DFT results

tetragonal La3In4Cl (space group I4/mcm)
functional: PET-OMat-S (machine-learned potential)
unit cell volume: 912.3 Å³
number of atoms in the cell: 32

hexagonal Zr2WB6 (space group P6/mmm)
functional: r2SCAN meta-GGA
unit cell volume (9 atoms): 87.39 Å³

Li2Be2SbAs (space group P3m1)
functional: r2SCAN meta-GGA
unit cell volume: 90.90 Å³
number of formula units Z: 1

RuIn3 (space group P42/mnm)
functional: DFT (PBEsol)
unit cell volume (16 atoms): 352.8 Å³

La3YS4 (space group Cmmm)
functional: DFT (PBEsol)
unit cell volume (Z = 2): 374.5 Å³
volume per atom: 23.41 Å³

rhombohedral La3Co2 (space group R-3)
functional: PET-OMat-S (machine-learned potential)
unit cell volume (hexagonal axes, Z = 9): 1115 Å³

orthorhombic MnFeNiAs (space group Cmcm)
functional: r2SCAN meta-GGA
unit cell volume: 217.6 Å³
number of atoms in the cell: 16

tetragonal LiBaCl3 (space group I4/mcm)
functional: r2SCAN meta-GGA
unit cell volume: 473.0 Å³
number of formula units Z: 4

Zr2N2Te (space group Immm)
functional: r2SCAN meta-GGA
unit cell volume: 196.7 Å³
number of formula units Z: 2
volume per atom: 19.67 Å³

trigonal In4NAs3 (space group P3m1)
functional: HSE06 hybrid DFT
unit cell volume (Z = 1): 199.9 Å³

CdO (space group Fm-3m)
functional: DFT (PBEsol)
unit cell volume (8 atoms): 103.2 Å³

trigonal Ta6C (space group P-31m)
functional: HSE06 hybrid DFT
unit cell volume: 116.7 Å³
number of atoms in the cell: 7